Computed values

| compound | theory | isobaric heat capacity at room temperature [J/(mol K)] | specific heat c at room temperature [kJ/(kg K)] | molar electronic heat capacity C_e [J/(mol K)] |
|---|---|---|---|---|
| hexagonal Laves phase ScRu2 | r²SCAN | 73.8 | 0.298 | 2.1 |